Computed values

Se vacancy in TmAgSe2 (P212121) (site 4a at 0.23 0.58 0.73) was studied in r2SCAN with HSE06 band edges (remark: further charges may be stable; 4f levels left out), where its ε(0/+2) − E_v equals 0.58 eV and its E_c − ε(0/+2) equals 1.47 eV.